Computed values

Task: estimate the r2SCAN with hybrid band edges result for amorphous La0.8Zr0.2O0.97N0.42 on GaN (remark: a learned potential made the glass; this method failed a lab check: barrier for electrons).
Answer: electron injection barrier 1.11 eV

Task: estimate the Meep, on r2SCAN+rVV10 with the gap of HSE06 result for trigonal Bi2Sn2S5 (space group P-3m1).
Answer: extinction ratio of the wire-grid polarizer at 193 nm 8.5 dB and wire-grid pass-axis transmission (193 nm) 24 %

Q: What does HSE06 give for LaAuZn2Ga (space group I-4m2)?
A: The frequency of the lowest Γ-point optical mode (negative values denote imaginary frequencies) is 39.23 cm^-1.

Q: What does r2SCAN give for monoclinic NaMgBeF5 (space group C2/c)?
A: The mean atoms-in-molecules (AIM) basin volume for Na is 8.6 Å³, the mean atoms-in-molecules (AIM) basin volume for Mg is 4.4 Å³, the mean atoms-in-molecules (AIM) basin volume for Be is 1.3 Å³ and the mean atoms-in-molecules (AIM) basin volume for F is 15.0 Å³.

Task: estimate the r2SCAN+rVV10 result for orthorhombic KSnAsS5 (space group Pbam) (at 300 K).
Answer: median group velocity v_g of the heat carriers in the most thermally resistive direction 1.5 km/s and median relaxation time τ of the heat carriers in the most thermally resistive direction 4.4 ps

Q: What does HSE06 give for monoclinic Ba2In3Sn (space group Cm) (on the lattice of Sr2In3Sn)?
A: The near-Fermi-level density of states (DOS, window half-width ≈ 0.2 eV) is 0.337 states/eV per atom.

Task: estimate the r2SCAN+U result for rhombohedral Tl2InNpI6 (space group R3).
Answer: Np 6d electron count per atom (filled states) 1.8, Np 5f electron count per atom (filled states) 4.2, Np 5f-band center vs. VBM (occupied states) -0.97 eV, I 5p electron count per atom (filled states) 5.3 and I 5p-band center vs. VBM (occupied states) -2.06 eV

Q: What does r2SCAN+rVV10 give for K2AtCl (space group R-3m)?
A: The calculated smallest valence-to-conduction band separation at the same k-point is 3.54 eV, the calculated electronic band gap E_g with SOC included is 2.69 eV and the calculated E_g^dir (with SOC) is 2.69 eV.

Task: estimate the rev-vdW-DF2 result for A15 Mo3Si.
Answer: lattice parameter a 4.890 Å
In experiments on Mo3Si (Pm-3n), a = 4.898 Å (A15).

Task: estimate the r2SCAN with HSE06 band edges result for Va_{B} in hexagonal Ba3(BO3)P (space group P6_3/mmc) (remark: further charges may be stable).
Answer: ε(2-/3-) − E_v 1.02 eV and E_c − ε(2-/3-) 1.25 eV

Q: What does r2SCAN + SOC give for free carriers (electrons) in tetragonal CuSnSeF (space group P4/nmm) (remark: The undoped crystal's own electrons and holes change the coefficient by 10 μV/K or more up to 10¹⁸ per cm³ at 600 K and up to 10¹⁹ at 900 K, and the second set's often at heavier doping and lower temperature too. Those values hang on the gap, and on giving electrons and holes the same relaxation time. r2SCAN usually makes a gap too narrow. HSE06 gives these bands a gap of 1.23 eV)?
A: The thermoelectric power at 900 K and a carrier density of 1e+18 cm⁻³ is -258 μV K⁻¹, the thermoelectric power at 900 K and a carrier density of 1e+19 cm⁻³ is -436 μV K⁻¹, the thermoelectric power at 900 K and a carrier density of 1e+20 cm⁻³ is -284 μV K⁻¹ and the thermoelectric power at 900 K and a carrier density of 1e+21 cm⁻³ is -125 μV K⁻¹.

Q: What does r2SCAN give for NiAs-type MoN (space group P63/mmc)?
A: The ρ is 9.16 g/cm³, the E_hull (compound itself excluded from the hull) is 59 meV/atom, the atomisation energy per atom is 5.69 eV/atom and the density of states at the Fermi level is 0.45 per eV per atom.
Experiment gives MoN (phase not stated) a density of 9180 kg/m³, or 9.18 g/cm³.